Within HSE06, RbK2IF8 (space group I-4m2) is found to have a calculated minimum direct band gap of 5.61 eV, a calculated E$_g$^SOC of 4.93 eV and a calculated smallest direct gap including spin–orbit coupling (SOC) of 5.06 eV.
Sn$_3$GeS$_4$Se$_4$ (space group P222, orthorhombic) was studied in r2SCAN50, where its calculated band-gap energy equals 4.9 eV.
Ca6Si2SO (space group C2/m) was studied in MACE-MPA-0+D3(BJ) (machine-learned potential), where its V/N equals 23 Å³ per atom.
Within PBEsol, CrCo$_3$ (space group Pm$\bar{3}$m, cubic) is found to have a V/N of 10 Å³ per atom.
Within HSE06, RbCrP$_2$Se$_3$S$_4$ (space group C2, monoclinic) is found to have a calculated band-gap energy of 2.9 eV.
Within r2SCAN+rVV10 shifted to the HSE06 gap, Cs$_2$Ag$_2$Ni(SCN)$_6$·2H$_2$O (space group P2$_1$/c, monoclinic) is found to have a photon energy hν at the 1 per micron onset of direct absorption of 4.74 eV, a calculated onset–gap separation (E$_{onset}$ − E$_{gap}$) of 0.38 eV, a photon energy hν at the 10 per micron onset of direct absorption of 5.88 eV, an α$_{dir}$(589 nm) of 0.00 per μm and a theoretical maximum power conversion efficiency of a 0.5 μm thick solar cell from direct absorption of 0.0 %.
Within r2SCAN, Co$_2$CrGa(111) surface (space group Fm$\bar{3}$m, cubic) (half a layer of Co termination above Ga) is found to have a work function φ of 4.0 eV.
Within r2SCAN+rVV10, HgNpGeI$_6$ (space group P312, trigonal) is found to have an absolute local spin moment on Np including SOC of 3.07 μ_B.
Al$_{Si}$ in monoclinic BaSi$_2$O$_5$ (site 8f at 0.24 0.38 0.18, in the growth that favours it most) was studied in r2SCAN with HSE06 band edges, where its ΔH$_f$ (E$_F$ = E$_{VBM}$ + E$_g$/2) equals 0.65 eV.
gallosilicate sodalite Na$_4$Ga$_3$Si$_3$O$_{12}$Cl (at 300 K) was studied in r2SCAN, where its ω at 50% κ$_{ph}$ accumulation equals 39 cm-1 and its ω at 90% κ$_{ph}$ accumulation equals 74 cm-1.
A neutral Cu vacancy (site 1 of 3) in Cu3Zn (space group C2/m) (32-atom cell, Zn-rich) was studied in r2SCAN, where its formation energy E$_f$ equals 0.9 eV.
Within r2SCAN, Sc2MgAl (space group P4/mmm) is found to have a product of resistivity and electron mean free path along the least favourable axis of 31.1 ×10⁻¹⁶ Ω m².
cubic RuSi(100) covered by cubic SiC$_2$N$_4$(100) was studied in r2SCAN+rVV10, where its work of separation W$_{sep}$ equals 1.40 J/m2, its shortest interfacial contact distance equals 1.82 Å and its interface dipole potential equals 2.38 eV.
Within CHGNet 0.3.0 (machine-learned potential), CoRu5Sn6 (space group C2/m) is found to have a V/N of 20 Å³ per atom.
WMo3Te2S6 (space group P-6m2) (at 300 K) was studied in r2SCAN+rVV10 (remark: metallic, and in good metals electrons carry most of the heat; the lattice part leaves out scattering by electrons, so may be too high), where its lattice thermal conductivity κ$_L$ equals 51 W/(m·K), its isotopically pure lattice thermal conductivity equals 63 W/(m·K), its polycrystalline lattice thermal conductivity (100 nm grain size) equals 20 W/(m·K), its phonon thermal diffusivity equals 28 mm²/s, its constant-volume heat capacity equals 1.83 MJ/(m³ K) and its mode-heat-capacity-weighted average anharmonic linewidth as a percentage of frequency equals 0.28.
Within r2SCAN, ScSbSe (space group P4/nmm, tetragonal) is found to have a number of electrons in occupied 3d states per Sc atom of 1.8, a barycentre of the filled part of the Sc 3d band referenced to the Fermi energy of -3.18 eV, a number of electrons in occupied 5s states per Sb atom of 1.7, a barycentre of the filled part of the Sb 5s band referenced to the Fermi energy of -9.42 eV, a number of electrons in occupied 5p states per Sb atom of 3.3 and a barycentre of the filled part of the Sb 5p band referenced to the Fermi energy of -3.14 eV.
Within r2SCAN+rVV10, Ga$_2$TeS$_2$ (space group Cc, monoclinic) is found to have an avg. Bader vol. (Ga) of 14.4 Å^3, an avg. Bader vol. (Te) of 37.8 Å^3 and an avg. Bader vol. (S) of 30.1 Å^3.
Within r2SCAN, AgPdTe$_2$ (space group Pmma, orthorhombic) is found to have a DOS at the Fermi level (SOC included) of 0.50 per eV per atom.
Cu$_7$Ag (space group P$\bar{1}$, triclinic) was studied in r2SCAN, where its 44 component of the elastic stiffness tensor in Voigt notation equals 64.0 GPa, its 55 component of the elastic stiffness tensor in Voigt notation equals 48.1 GPa, its 66 component of the elastic stiffness tensor in Voigt notation equals 56.9 GPa, its 14 component of the elastic stiffness tensor in Voigt notation equals -7.6 GPa, its 15 component of the elastic stiffness tensor in Voigt notation equals 21.0 GPa and its 16 component of the elastic stiffness tensor in Voigt notation equals 12.5 GPa.
Mg$_{La}$ in Sr$_2$LaGaO$_5$ (space group Fmmm, orthorhombic) (in the growth that favours it most) was studied in r2SCAN with HSE06 band edges, where its ΔH$_f$ (E$_F$ = E$_{VBM}$ + E$_g$/2) equals 0.28 eV.
Within r2SCAN+rVV10, tetragonal As$_2$O$_5$(100) surface (another cut) is found to have a specific surface energy of 1.0 J/m2.
The (010) surface of InGa4As4Sb (space group Cm) (4.1 Å film) was studied in PET-OMat-S (machine-learned potential), where its specific surface energy equals 0.4 J/m2.
Pd5In (space group R32) was studied in PBEsol+DMFT, where its maximum PM-phase persistent d-shell moment equals 0.037 μ_B, its largest instantaneous d-shell magnetic moment equals 0.688 μ_B and its quasiparticle mass enhancement factor m*/m$_b$ equals 1.091.
Ba$_2$ZrTiSe$_6$ (space group Fm$\bar{3}$m, cubic) was studied in HSE06 (remark: doubtful: the gap is so narrow that the bands may be inverted), where its electron effective mass m* equals 0.20 mₑ.
O$_{i}$ in orthorhombic antiperovskite Ca$_3$SiO (space group Pnma, orthorhombic) (in the growth that favours it most) was studied in r2SCAN with HSE06 band edges (remark: further charges may be stable), where its ΔE$_f$(q = 0) with the Fermi energy at the VBM equals 1.84 eV.
K$_6$AlTe$_4$Cl (space group P6$_3$mc, hexagonal) was studied in r2SCAN+rVV10, where its number of electrons in occupied 3p states per K atom equals 6.0, its occupied K 3p band center relative to the valence band maximum equals -13.43 eV, its number of electrons in occupied 3p states per Al atom equals 1.9, its number of electrons in occupied 5s states per Te atom equals 1.7, its occupied Te 5s band center relative to the valence band maximum equals -9.50 eV and its number of electrons in occupied 5p states per Te atom equals 5.0.
Within r2SCAN+rVV10, Ni$_4$B$_9$N$_9$Br$_8$ (space group P3m1, trigonal) is found to have a V/N of 15 Å³ per atom.
Within r2SCAN+rVV10, KMgHF$_2$ (space group P4/mmm, tetragonal) is found to have an E$_{form}$ of -2.5 eV per atom.
Within r2SCAN+rVV10, CrPSe$_3$ (space group Pnma, orthorhombic) is found to have an E$_{hull}$ of 31 meV atom⁻¹, a cohesive energy of 3.52 eV per atom and a mass density of 4.93 g/cm3.
CdInSbSe (space group R3m, rhombohedral) was studied in r2SCAN+rVV10, where its 11 component of the elastic stiffness tensor in Voigt notation equals 78.8 GPa, its 12 component of the elastic stiffness tensor in Voigt notation equals 34.9 GPa, its 13 component of the elastic stiffness tensor in Voigt notation equals 30.8 GPa, its 33 component of the elastic stiffness tensor in Voigt notation equals 82.3 GPa, its 44 component of the elastic stiffness tensor in Voigt notation equals 15.8 GPa and its 14 component of the elastic stiffness tensor in Voigt notation equals -7.0 GPa.
Within r2SCAN with spin–orbit coupling, TlInS2 (space group R-3m) (remark: The undoped crystal's own electrons and holes change the coefficient by 10 μV/K or more up to 10¹⁸ per cm³ at 900 K, and the second set's often at heavier doping and lower temperature too. Those values hang on the gap, and on giving electrons and holes the same relaxation time. r2SCAN usually makes a gap too narrow. HSE06 gives these bands a gap of 1.21 eV) is found to have a number density of carriers of each sign without doping at 600 K of 9.8e+15 cm⁻³ and a number density of carriers of each sign without doping at 900 K of 3.6e+17 cm⁻³.
Fe2TiO5 (space group P1) was studied in r2SCAN+U, where its E$_{hull}$ equals 25 meV atom⁻¹ and its mass density equals 4.34 g/cm3. Measurements on Fe2TiO5 (pseudobrookite, Cmcm) find a density of 4.39 g/cm³ (mineral specific gravity).